Calculations on MnTa (Pmmn) with GGA-PBEsol (remark: not the ground state) yield a unit cell volume (4 atoms) of 59.46 Å³ and a volume per atom of 14.87 Å³.
With N12, we obtain for CuGePAs (R3m) a unit-cell volume (hexagonal axes, 12 atoms) of 235.8 Å³.
With r²SCAN+rVV10, we obtain for Li3Mg (Pmm2) a unit cell volume (4 atoms) of 82.60 Å³.
Calculations on TaV3Cu2 (Pm) with PET-OMAD-S (machine-learned potential) yield a volume of the conventional unit cell (6 atoms) of 79.26 Å³.
With r²SCAN, we obtain for Fe4CoAl5 (P4/mmm) a volume of the unit cell (10 atoms) of 124.9 Å³.
Calculations on TiCu2Ga (F-43m) with GGA-PBEsol yield a volume of the unit cell (Z = 4) of 210.5 Å³.
With HSE, we obtain for RbAlBiH (R3m) a cell volume V (hexagonal axes) of 350.0 Å³, a number of atoms in the cell of 12 and a volume per atom of 29.16 Å³.
Calculations on C2H6Br2SSe (P21/c) with rVV10 yield a cell volume (48 atoms) of 720.9 Å³.
With GGA-PBEsol, we obtain for Ca6Cu2AuBi3 (Immm) a unit cell volume of 619.7 Å³ and a number of atoms in the cell of 24.
Calculations on CdPo (P63mc) with r²SCAN yield a volume of the unit cell (4 atoms) of 154.1 Å³ and a volume per atom of 38.53 Å³.
Calculations on SrYSc4Ga2Si2S2 (Pmmn) with r²SCAN yield a cell volume (24 atoms) of 495.1 Å³.
With HISS, we obtain for LaY2O4 (Cmcm) a unit-cell volume (Z = 4) of 410.0 Å³ and a volume per atom of 14.64 Å³.
With rVV10, we obtain for C30H12S4 (P-1) a unit cell volume of 1037 Å³, a number of formula units Z of 2 and a volume per atom of 11.27 Å³.
With r²SCAN+rVV10, we obtain for Rb2AgLuCl6 (Fm-3m) a conventional cell volume (40 atoms) of 1142 Å³.
With r²SCAN+rVV10, we obtain for Ba2Ti9Sb9 (Cm) a unit cell volume (Z = 2) of 937.2 Å³ and a volume per atom of 23.43 Å³.
With GGA-PBEsol, we obtain for Na2GeMoN4 (I-4) a unit-cell volume of 226.7 Å³ and a number of atoms in the cell of 16.
With r²SCAN+rVV10, we obtain for CsNaAgAs (P21/m) a unit-cell volume (8 atoms) of 252.3 Å³.
Calculations on Ti3MoC2As2 (P3m1) with GGA-PBEsol yield a unit cell volume (8 atoms) of 103.0 Å³.
With SCAN, we obtain for NbVSi (P3m1) a unit cell volume (3 atoms) of 47.54 Å³.
With GGA-PBEsol, we obtain for BeHg3Te4 (I-42m) a unit-cell volume of 491.9 Å³ and a number of atoms in the cell of 16.
With r²SCAN, we obtain for α-cesium lead iodide a cell volume (Z = 1) of 255.8 Å³ and a volume per atom of 51.16 Å³.
With GFN1-xTB (tight binding), we obtain for In2AlP2As (I-4m2) a cell volume V of 297.2 Å³ and a number of atoms in the cell of 12.
Calculations on AgLaO2 (P63/mmc) with GGA-PBE yield a cell volume V of 157.8 Å³ and a number of atoms in the cell of 8.
With RPBE, we obtain for CuAu-I-type MnPd (remark: not the ground state) a unit cell volume of 31.34 Å³ and a number of formula units Z of 1.